## HfTiPtS6 (Cm)
r2SCAN+rVV10 results
crystallographic density Dx: 5.557 g/cm³
⟨dNN⟩: 2.407 Å
unit-cell parameter a: 13.24 Å
b: 3.531 Å
unit-cell parameter c: 8.192 Å
β (conventional cell): 106.8 deg

## amorphous Ge36As33Se31
r2SCAN+rVV10 results
remark: a learned potential made the glass
dens.: 4.821 g/cm³
E: 35.250 GPa
mean coordination: 3.060
avg. bond length: 2.466 Å
ΔE_form: -0.027 eV per atom

## Sr2YbNb4O8Te (P21/m)
DFT-PBEsol results
crystallographic density Dx: 6.77 g/cm³
E_compound − E_competing phases: 28 meV atom⁻¹

## CoAlB2O6 (C2/c)
r2SCAN+U results
crystallographic density Dx: 4.53 g/cm³
E_compound − E_competing phases: 37 meV atom⁻¹

## PdIn (Cmcm)
DFT (r2SCAN) results
crystallographic density Dx: 9.035 g/cm³
⟨dNN⟩: 2.746 Å
unit-cell parameter a: 4.102 Å
b: 7.050 Å
unit-cell parameter c: 5.624 Å
mean bond length between the In site and its 6 nearest neighbours: 2.746 Å

## CeBiHf10O24 (P1)
DFT (r2SCAN) results
crystallographic density Dx: 9.65 g/cm³
E_compound − E_competing phases: 52 meV atom⁻¹
cohesive energy: 7.35 eV per atom

## Mg5Pt4Ga (P4/mmm)
DFT (r2SCAN) results
remark: elastically unstable
crystallographic density Dx: 10.1 g/cm³

## Ba4Ca5 (I4/mmm)
DFT (r2SCAN) results
crystallographic density Dx: 2.64 g/cm³

## NbGe2 (P6_222)
DFT (r2SCAN) results
crystallographic density Dx: 8.15 g/cm³
E_compound − E_competing phases: -33 meV atom⁻¹
cohesive energy: 5.06 eV per atom
N(EF): 0.47 per eV per atom
expt.: density = 8.2 g/cm³ (CrSi2 type, x-ray density)

## a-Al0.51Si0.44La0.05O1.36N0.24
a learned potential results
dens.: 2.959 g/cm³
atom density: 79.641 atoms/nm³
average cation coordination number: 4.323

## MgCr2Te4 (Fd-3m)
DFT (r2SCAN) results
crystallographic density Dx: 5.40 g/cm³
E_compound − E_competing phases: 11 meV atom⁻¹
cohesive energy: 3.16 eV per atom

## CaPd2Au4 (I4/mmm)
DFT-PBEsol results
crystallographic density Dx: 13.71 g/cm³
E_compound − E_competing phases: -7 meV atom⁻¹
N(EF): 0.34 per eV per atom

## ZrTaGa4Al6 (I-42m)
DFT (r2SCAN) results
crystallographic density Dx: 5.674 g/cm³
⟨dNN⟩: 2.618 Å
unit-cell parameter a: 5.605 Å
unit-cell parameter c: 13.28 Å
mean separation ⟨d⟩ between tantalum and its 12 closest neighbors: 2.835 Å
mean separation ⟨d⟩ between zirconium and its 12 closest neighbors: 2.842 Å

## Ba3IrO6 (C2/m)
DFT (r2SCAN) results
remark: elastically unstable
crystallographic density Dx: 6.91 g/cm³

## AcVO3 (Imma)
r2SCAN+U results
crystallographic density Dx: 8.56 g/cm³

## perovskite PrMnO3
r2SCAN+U results
crystallographic density Dx: 6.63 g/cm³

## FeCo5Li2 (I4/mmm)
DFT-PBEsol results
crystallographic density Dx: 7.129 g/cm³
⟨dNN⟩: 2.388 Å
unit-cell parameter a: 3.959 Å
unit-cell parameter c: 10.83 Å
mean bond length between the Li site and its 14 nearest neighbours: 2.567 Å

## Sc3IrGaAl2Ge2 (Amm2)
DFT (r2SCAN) results
crystallographic density Dx: 6.331 g/cm³
⟨dNN⟩: 2.636 Å
unit-cell parameter a: 4.070 Å
b: 11.50 Å
unit-cell parameter c: 6.678 Å
mean bond length between the Ir site and its 9 nearest neighbours: 2.635 Å

## BaAl2ZrO6 (C2/c)
DFT (r2SCAN) results
crystallographic density Dx: 4.64 g/cm³
E_compound − E_competing phases: 32 meV atom⁻¹
cohesive energy: 6.62 eV per atom

## Nb2GeC MAX phase (P63/mmc)
DFT (r2SCAN) results
crystallographic density Dx: 7.82 g/cm³
E_compound − E_competing phases: -5 meV atom⁻¹
cohesive energy: 6.69 eV per atom
N(EF): 0.33 per eV per atom
expt.: density = 7.7 g/cm³ (theoretical density from lattice parameters)

## amorphous SiO2/Ta2O5-doped ZrO2 (6.3 mol% SiO2 and 4.7 mol% Ta2O5)
r2SCAN+rVV10 results
remark: a learned potential made the glass
mass density ρm: 5.66 g/cm³

## BaPbMnZn2As2O2 (I4mm)
DFT (r2SCAN) results
crystallographic density Dx: 7.041 g/cm³
⟨dNN⟩: 2.441 Å
unit-cell parameter a: 4.183 Å
unit-cell parameter c: 19.20 Å
mean bond length between the Pb site and its 4 nearest neighbours: 2.630 Å

## TcMn2Fe (Pmmm)
DFT (r2SCAN) results
crystallographic density Dx: 8.10 g/cm³
E_compound − E_competing phases: 83 meV atom⁻¹
cohesive energy: 4.28 eV per atom
N(EF): 0.80 per eV per atom

## Nb5MoCo4 (P4/mmm)
DFT (r2SCAN) results
crystallographic density Dx: 9.085 g/cm³
⟨dNN⟩: 2.660 Å
unit-cell parameter a: 3.199 Å
unit-cell parameter c: 14.22 Å
mean bond length between the Nb site and its 14 nearest neighbours: 2.848 Å

## Cu9ZnTa4Ni2S16 (I-42m)
DFT (r2SCAN) results
crystallographic density Dx: 5.03 g/cm³
E_compound − E_competing phases: 64 meV atom⁻¹
cohesive energy: 4.60 eV per atom

## Cu2TiO4 (I4/mmm)
DFT (r2SCAN) results
crystallographic density Dx: 5.34 g/cm³
E_compound − E_competing phases: 379 meV atom⁻¹
cohesive energy: 4.89 eV per atom
N(EF): 0.14 per eV per atom

## In2Al4N3Sb3 (P3m1)
DFT (r2SCAN) results
crystallographic density Dx: 5.426 g/cm³
⟨dNN⟩: 2.295 Å
unit-cell parameter a: 3.216 Å
unit-cell parameter c: 25.45 Å
average Sb-site bond length (first coordination sphere): 3.062 Å

## TiNi2Pd2Cu3 (P4mm)
DFT-PBEsol results
crystallographic density Dx: 9.583 g/cm³
⟨dNN⟩: 2.506 Å
unit-cell parameter a: 3.819 Å
unit-cell parameter c: 6.758 Å
mean bond length between the Ti site and its 12 nearest neighbours: 2.604 Å

## AgBeGaTe3 (Cm)
r2SCAN+rVV10 results
crystallographic density Dx: 5.77 g/cm³
E_compound − E_competing phases: 26 meV atom⁻¹
cohesive energy: 3.26 eV per atom

## a-Al0.62Y0.38ON0.33
r2SCAN+rVV10 results
remark: a learned potential made the glass
dens.: 4.010 g/cm³
E: 137.384 GPa
average cation coordination number: 4.960
avg. bond length: 2.066 Å
ΔE_form: -2.935 eV per atom

## amorphous Si56Al37Zr7 oxynitride with 6% N
r2SCAN+rVV10 results
remark: a learned potential made the glass
dens.: 2.868 g/cm³
E: 101.293 GPa
average cation coordination number: 4.284
avg. bond length: 1.744 Å
ΔE_form: -2.930 eV per atom

## SrSc18Hf5N24 (I4/mmm)
DFT (r2SCAN) results
crystallographic density Dx: 6.32 g/cm³
E_compound − E_competing phases: 42 meV atom⁻¹
cohesive energy: 6.71 eV per atom
N(EF): 0.11 per eV per atom